Calculated properties

Sn5Rh3Y2 (Cmc21) / r²SCAN+rVV10 / lowest plasma frequency of any direction 1.44 eV / highest plasma frequency of any direction 4.85 eV / plasma frequency along a 4.85 eV / plasma frequency along b 1.44 eV / plasma frequency along c 2.30 eV / root-mean-square Fermi velocity 4.51 10⁵ m/s